Simulation summary

With r2SCAN, quasi-harmonic to first order, at constant pressure, we obtain for Ba$_{2}$H$_{3}$Br (space group P$\bar{3}$m1) a C$_{p}$(300 K) from r2SCAN of 108.6 J/(mol K).
With r2SCAN, quasi-harmonic to first order, at constant pressure, with the electrons' part, if any, we obtain for BaTb2MgO5 (space group Pnma) a C$_{p}$(300 K) from r2SCAN of 188.1 J/(mol K).
Calculations on Li$_{2}$HF (space group R$\bar{3}$m) with r2SCAN, quasi-harmonic to first order, at constant pressure, with the electrons' part, if any yield a C$_{p}$(300 K) from r2SCAN of 72.0 J/(mol K).
With r2SCAN, quasi-harmonic to first order, at constant pressure, with the electrons' part, if any, we obtain for MoCoB$_{4}$ (space group P$\bar{6}$m2) a C$_{p}$(300 K) from r2SCAN of 100.2 J/(mol K).
With r2SCAN+rVV10, quasi-harmonic to first order, at constant pressure, with the electrons' part, if any, we obtain for Ba(OH)$_{2}$·H$_{2}$O (space group Cm) a C$_{p}$(300 K) from r2SCAN of 117.6 J/(mol K).
Calculations on Na$_{2}$AuAs (space group Cmcm) with r2SCAN, quasi-harmonic to first order, at constant pressure yield a C$_{p}$(300 K) from r2SCAN of 100.4 J/(mol K).
With r2SCAN, quasi-harmonic to first order, at constant pressure, with the electrons' part, if any, we obtain for tin triphosphide (SnP3) (space group R$\bar{3}$m) a C$_{p}$(300 K) from r2SCAN of 90.0 J/(mol K).
With r2SCAN+rVV10, quasi-harmonic to first order, at constant pressure, with the electrons' part, if any, we obtain for AcTeBr (space group P4/nmm) a C$_{p}$(300 K) from r2SCAN of 75.0 J/(mol K).
Calculations on CoP3 (space group Im-3) with r2SCAN, quasi-harmonic to first order, at constant pressure, with the electrons' part, if any yield a C$_{p}$(300 K) from r2SCAN of 80.8 J/(mol K).
Calculations on AlB2-type DyGa$_{2}$ with r2SCAN, quasi-harmonic to first order, at constant pressure, with the electrons' part, if any yield a C$_{p}$(300 K) from r2SCAN of 73.5 J/(mol K).
Calculations on K$_{4}$OBr$_{2}$ (space group C2/m) with r2SCAN, quasi-harmonic to first order, at constant pressure, with the electrons' part, if any yield a C$_{p}$(300 K) from r2SCAN of 179.9 J/(mol K).
Calculations on NaLaS2 (space group Fd-3m) with r2SCAN, quasi-harmonic to first order, at constant pressure, with the electrons' part, if any yield a C$_{p}$(300 K) from r2SCAN of 96.8 J/(mol K).
Calculations on Lu$_{2}$H$_{2}$TeSe (space group P3m1) with r2SCAN, quasi-harmonic to first order, at constant pressure, with the electrons' part, if any yield a C$_{p}$(300 K) from r2SCAN of 109.8 J/(mol K).
Calculations on Na2Sr2PbO5 (space group P-1) with r2SCAN, quasi-harmonic to first order, at constant pressure, with the electrons' part, if any yield a C$_{p}$(300 K) from r2SCAN of 221 J/(mol K).
With r2SCAN, quasi-harmonic to first order, at constant pressure, with the electrons' part, if any, we obtain for BaTb2CoO5 (space group Immm) a C$_{p}$(300 K) from r2SCAN of 193.5 J/(mol K).
With r2SCAN, quasi-harmonic to first order, at constant pressure, with the electrons' part, if any, we obtain for Ho$_{2}$CrO$_{6}$ (space group P2$_{1}$/m) a C$_{p}$(300 K) from r2SCAN of 169.2 J/(mol K).
Calculations on BaB$_{2}$C$_{6}$ (space group Fmm2) with r2SCAN, quasi-harmonic to first order, at constant pressure, with the electrons' part, if any yield a C$_{p}$(300 K) from r2SCAN of 101.7 J/(mol K).
Calculations on TiTaRe$_{2}$ (space group Fm$\bar{3}$m) with r2SCAN, quasi-harmonic to first order, at constant pressure yield a C$_{p}$(300 K) from r2SCAN of 95.2 J/(mol K).
Calculations on Na$_{3}$Y(BO$_{3}$)$_{2}$ (space group P2$_{1}$2$_{1}$2$_{1}$) with r2SCAN, quasi-harmonic to first order, at constant pressure, with the electrons' part, if any yield a C$_{p}$(300 K) from r2SCAN of 214 J/(mol K).
With r2SCAN, quasi-harmonic to first order, at constant pressure, we obtain for BeAl$_{2}$S$_{4}$ (space group I$\bar{4}$2m) a C$_{p}$(300 K) from r2SCAN of 141.4 J/(mol K).
With r2SCAN, quasi-harmonic to first order, at constant pressure, with the electrons' part, if any, we obtain for SrCu2S2 (space group I4/mmm) a C$_{p}$(300 K) from r2SCAN of 125.5 J/(mol K).
With r2SCAN, quasi-harmonic to first order, at constant pressure, we obtain for zincblende Ge$_{0.5}$Si$_{0.5}$ a C$_{p}$(300 K) from r2SCAN of 21.5 J/(mol K).
With r2SCAN+rVV10, quasi-harmonic to first order, at constant pressure, with the electrons' part, if any, we obtain for Ba$_{2}$Bi$_{3}$ (space group Immm) a C$_{p}$(300 K) from r2SCAN of 130.0 J/(mol K).
Calculations on NbNiB$_{2}$ (space group Pnma) with r2SCAN, quasi-harmonic to first order, at constant pressure, with the electrons' part, if any yield a C$_{p}$(300 K) from r2SCAN of 74.4 J/(mol K).